{"formula": "gamma-PdCl2", "sg": "P21/c", "xc": "r2SCAN+rVV10 and r2SCAN", "strongest infrared line [cm-1]": 335, "strongest infrared line's intensity [km/mol]": 69.9, "total infrared intensity [km/mol]": 123, "highest polar longitudinal frequency [cm-1]": 346}